N-type conduction in Ge7Si25 (#1) was studied in r2SCAN+SOC (remark: The undoped crystal's own electrons and holes change the coefficient by 10 μV/K or more up to 10¹⁸ per cm³ at 600 K and up to 10¹⁹ at 900 K, and the second set's often at heavier doping and lower temperature too. Those values hang on the gap, and on giving electrons and holes the same relaxation time. r2SCAN usually makes a gap too narrow. HSE06 gives these bands a gap of 1.03 eV), where its absolute Seebeck coefficient S(T = 600 K) at doping level N = 1e+18 cm⁻³ equals -586 μV/K, its absolute Seebeck coefficient S(T = 600 K) at doping level N = 1e+19 cm⁻³ equals -400 μV/K, its absolute Seebeck coefficient S(T = 600 K) at doping level N = 1e+20 cm⁻³ equals -208 μV/K and its absolute Seebeck coefficient S(T = 600 K) at doping level N = 1e+21 cm⁻³ equals -65 μV/K. Ca3SeS2 (Immm) was studied in DFT (r2SCAN), where its ion-clamped dielectric constant equals 4.76, its ionic dielectric constant ε_ion equals 6.33, its optical index n equals 2.18, its birefringence Δn equals 0.002, its sub-bandgap reflectance equals 0.138 and its electronic contribution to the polarizability equals 19.2 Å³ per formula unit. Within DFT (r2SCAN), K2Cr2TiS6 (C2/m) is found to have an effective mass of electrons of 3.70 m_0. Within DFT (r2SCAN), Ti2Fe3Ga (P63/mmc) is found to have a fractional change in magnetic moment per fractional change in volume of 1.64 and a bulk modulus B of 140 GPa. CuZnRhF6 (copper zinc rhodium fluoride) (#102) was studied in r2SCAN+SOC, where its spin splitting of the valence band equals 12 meV, its spin-orbit-induced spin splitting in the conduction band equals 0.00 meV and its CB spin-splitting coefficient α equals 0.09 eV Å. Within r2SCAN+rVV10, Au3F8 (gold fluoride) (#14) is found to have a stiffness coefficient c44 of 21.4 GPa, a stiffness coefficient c55 of 14.5 GPa, a stiffness coefficient c66 of 13.7 GPa, a stiffness coefficient c15 of -3.0 GPa, a stiffness coefficient c25 of -11.2 GPa and a stiffness coefficient c35 of 1.9 GPa. CuGaI4 (copper gallium iodide) (#82) was studied in r2SCAN+rVV10, where its specific isochoric heat capacity c_v at T = 298 K equals 0.227 J/(g K). BaF2 (111) (Fm-3m) with a La (0001) (P63/mmc) overlayer was studied in r2SCAN+rVV10, where its shortest film–substrate distance equals 2.55 Å and its interface dipole equals 1.74 eV. amorphous ZrO2-Y2O3-TiO2 (molar ratio 71.5:21.2:7.3) was studied in r2SCAN+rVV10 (remark: a learned potential made the glass), where its ρ equals 5.33 g/cm^3. K3UCl6 (potassium uranium chloride) (#14) was studied in r2SCAN+U, where its mean Bader charge on potassium atoms equals 0.87 e, its mean Bader charge on uranium atoms equals 2.13 e and its mean Bader charge on chlorine atoms equals -0.79 e. Within DFT (r2SCAN), Y2Na2B2TeO10 (#14) (remark: without LO-TO splitting) is found to have a highest phonon wavenumber at q = 0 (without LO–TO splitting) of 1377 1/cm. Ba3U2VS9 (barium uranium vanadium sulfide) (#164) was studied in r2SCAN+rVV10, where its formation enthalpy equals -1.97 eV/atom.